Calculated properties

## CsCdBiBr6 (space group No. 149)
SevenNet-0 (machine-learned potential) results
elastic stiffness coefficient c44: 4.18 GPa
Poisson's ratio (Hill): 0.333
vL (polycrystal): 1.985 km s⁻¹
polycrystalline transverse sound velocity: 0.994 km s⁻¹
Debye temperature ΘD from the average sound velocity: 94.39 K

## HgSnS (space group P3m1)
r2SCAN with spin–orbit coupling results
remark: The undoped crystal's own electrons and holes change the coefficient by 10 μV/K or more up to 10¹⁹ per cm³ at 600 K and up to 10¹⁹ at 900 K, and the second set's often at heavier doping and lower temperature too. Those values, of which some even have their sign reversed, hang on the gap, and on giving electrons and holes the same relaxation time. r2SCAN usually makes a gap too narrow. HSE06 gives these bands a gap of 0.62 eV
ratio of a-axis electrical conductivity to relaxation time at 300 K without doping: 0.00081 ×10¹⁸ per Ω m s
ratio of a-axis electrical conductivity to relaxation time at 600 K without doping: 0.14 ×10¹⁸ per Ω m s
ratio of a-axis electrical conductivity to relaxation time at 900 K without doping: 0.96 ×10¹⁸ per Ω m s
undoped conductivity σ along lattice vector c divided by scattering time τ at 300 K: 0.0022 ×10¹⁸ per Ω m s
undoped conductivity σ along lattice vector c divided by scattering time τ at 600 K: 0.34 ×10¹⁸ per Ω m s
undoped conductivity σ along lattice vector c divided by scattering time τ at 900 K: 2.3 ×10¹⁸ per Ω m s

## MoRuCo (space group No. 194)
HSE results
theoretical electronic band gap: 0.00 eV

## Sc3Zr2Cu3 (space group No. 71)
r²SCAN results
free-carrier plasma energy without interband screening: 3.54 eV
minimum unscreened ħω_p over polarizations: 2.81 eV
lowest plasmon excitation energy: 14.03 eV
localized surface plasmon resonance quality factor −ε1/ε2 at 633 nm: 0.22
solar absorptance of an opaque sample: 41 %
visible light transmittance of a 10 nm film: 30 %

## ordered K0.5Li0.5O (space group No. 129)
r²SCAN results
volume per atom: 12.8 Å³/atom

## Rb2CaCd2Te4 (space group No. 12)
r2SCAN+rVV10 results
electric field gradient Vzz at Rb: -0.68 ×10²¹ V/m²
(Vxx − Vyy)/Vzz at the Rb site: 0.44
absolute value of eQV_zz/h at the rubidium nucleus: 2.19 MHz
highest NQR transition frequency for Rb: 1.13 MHz
electric field gradient Vzz at Ca: 2.86 ×10²¹ V/m²
(Vxx − Vyy)/Vzz at the Ca site: 0.08

## Cs2SrH4 (space group No. 139)
r2SCAN+rVV10 results
electron density-of-states effective mass: 2.9 m_0
Nc at 300 K: 1.2e+20 cm⁻³
energy separation between the two lowest conduction bands: 0.87 eV
effective hole mass: 1.6 m_0
m*_DOS,h: 3.8 m_0
valence-band effective DOS at 300 K: 1.9e+20 cm⁻³

## protoenstatite (MgSiO3), native Mg interstitial
the study of a defect (r2SCAN, against HSE06's band edges) results
energy of formation of the defect with the Fermi energy at the gap centre, in the growth limit that favours it: 1.47 eV
midgap interstitial formation energy E_form relative to the elemental phase: -0.23 eV

## PtTi4Al5 (space group No. 83)
PET-OMat-S (machine-learned potential) results
elastic stiffness coefficient c11: 203.3 GPa
elastic stiffness coefficient c12: 44.89 GPa
elastic stiffness coefficient c13: 94.99 GPa
elastic stiffness coefficient c33: 179.0 GPa
elastic stiffness coefficient c44: 74.08 GPa

## ordered InSe0.5S0.5 (space group No. 156)
r2SCAN with spin–orbit coupling results
remark: The undoped crystal's own electrons and holes change the coefficient by 10 μV/K or more up to 10¹⁸ per cm³ at 900 K, and the second set's often at heavier doping and lower temperature too. Those values hang on the gap, and on giving electrons and holes the same relaxation time. r2SCAN usually makes a gap too narrow. HSE06 gives these bands a gap of 1.04 eV
ni at 600 K: 1.3e+16 cm⁻³
ni at 900 K: 3.6e+17 cm⁻³

## BaSi7N10 (space group Pc), Ba 3d core level, reference: barium, in space group 229
r²SCAN results
binding energy relative to the valence band maximum: 779.55 eV
core-level shift (CLS): -0.95 eV
initial-state CLS: -2.81 eV
final-state relaxation component of ΔBE: 1.86 eV

## Y3Co2Pt (space group No. 123)
r²SCAN results
perceptual lightness L*: 76
redness (a*): 1
b* value: 3
C* value in CIELAB color space: 3

## Hf2PTe (space group No. 194)
r²SCAN results
λ_dip (reflectance): 420 nm
reflectivity at the dip: 34 %

## SnSiO3 (space group No. 13), at 600 K
r²SCAN results
cutoff frequency for 50% of the phonon heat transport in 100 nm grains: 48 cm-1
cutoff frequency for 90% of the phonon heat transport in 100 nm grains: 500 cm-1

## ordered Ge0.5Si0.5O2 (space group No. 17)
GGA-PBEsol results
lowest zone-centre optic mode frequency (negative when imaginary): 37.85 cm-1

## CoVS3 (space group No. 11)
r2SCAN+rVV10 and HSE06 results
high-frequency dielectric constant: 13.3
ionic part of the relative permittivity: 2.83
index of refraction (n): 3.65
linear birefringence: 0.547
sub-bandgap reflectance: 0.325
electronic polarizability volume: 14.8 Å³ per formula unit